DFT results

Formula, Space group, Theory, Remark, Result
CrFe3, P63/mmc, MACE-MPA-0 (machine-learned potential), -, cell volume V (8 atoms) 86.82 Å³
rock-salt InAs, Fm-3m, PBEsol, -, cell volume (Z = 4) 180.4 Å³; volume per atom 22.55 Å³
CuRhSnTi, #216, LDA, -, unit cell volume (16 atoms) 235.3 Å³
Sr2SnBiP, P21/m, r²SCAN+rVV10, -, unit cell volume (Z = 2) 338.9 Å³
cubic spinel Ga2O4Zn, -, PET-OMAD-S (machine-learned potential), -, cell volume V (56 atoms) 581.3 Å³
Au2HgSiTe4, #121, PBEsol, -, cell volume V 483.8 Å³; number of formula units Z 2; volume per atom 30.24 Å³
CCrGeMn2, #140, PBEsol, doubtful, conventional cell volume 214.6 Å³; number of atoms in the cell 20
O4PtRh2, #10, r2SCAN, -, unit cell volume (14 atoms) 164.2 Å³
MnTe2, #227, LDA, -, unit cell volume 1151 Å³; number of atoms in the cell 48; volume per atom 23.98 Å³
Mo4S2Se5Te, #156, GFN1-xTB (tight binding), doubtful: it relaxed to a cell whose proportions differ from the given one's by over 8%, unit cell volume 233.1 Å³; number of formula units Z 1
Cu6Sb2Sr, #123, r2SCAN, -, unit-cell volume (Z = 1) 163.6 Å³
Al3HfLi3Mg24O40Zn8, #143, r2SCAN, -, cell volume 744.2 Å³; number of atoms in the cell 79